DFT results

| formula | space group | case | theory | remark | result |
|---|---|---|---|---|---|
| CuTi(PO4)2 | No. 11 | - | r2SCAN | - | B/G 1.07; longitudinal wave velocity 5.00 km s⁻¹; vt 3.23 km s⁻¹; average speed of sound 3.54 km s⁻¹; Debye temperature θD 464 K; κL,min 1.2 W m-1 K-1 |
| Ni6In2SnSb | No. 187 | (11-20)-oriented surface, 8.3-Å-thick slab | r2SCAN | - | surface energy γ 1.2 J/m^2 |
| Y2SnTe4 | No. 12 | valence-band holes | r2SCAN + spin-orbit coupling | The undoped crystal's own electrons and holes change the coefficient by 10 μV/K or more up to 10¹⁸ per cm³ at 600 K and up to 10¹⁹ at 900 K, and the second set's often at heavier doping and lower temperature too. Those values, of which some even have their sign reversed, hang on the gap, and on giving electrons and holes the same relaxation time. r2SCAN usually makes a gap too narrow. HSE06 gives these bands a gap of 0.77 eV | S (300 K, doping 1e+18 cm⁻³) 445 μV/K; S (300 K, doping 1e+19 cm⁻³) 252 μV/K; S (300 K, doping 1e+20 cm⁻³) 97 μV/K; S (300 K, doping 1e+21 cm⁻³) 27 μV/K |
| K3SbSeS3 | No. 161 | - | r2SCAN+rVV10 | - | energy separation between the two highest valence bands 0.00 eV |
| Ca3Pd9B2Sn | P-3m1 | Na substituting for Ca (12-fold site), 1 in 6 | r2SCAN | - | lattice parameter along the a axis 5.816 angstrom; c 9.043 angstrom; avg. dopant–NN distance (12 neighbors) 2.915 angstrom; volumetric strain based on volume per atom -0.909 % |
| NaRhS2 | R-3m | - | r2SCAN | - | softest optical mode frequency at q = 0 (negative if unstable) 133.7 cm⁻¹; orientationally averaged electronic relative permittivity εr,∞ 9.603; long-wavelength refractive index n∞ averaged over polarisation directions 3.099 |
| KSi2P3 | No. 15 | (110)-oriented surface, outermost layer 2 P, subsurface 2 Si, from the bulk band edges | HSE06 | - | surface ionization potential (IP) 5.1 eV |
| C6H10CuLi2O11 | No. 2 | - | r2SCAN+rVV10 | - | m(Cu) 0.70 μ_B |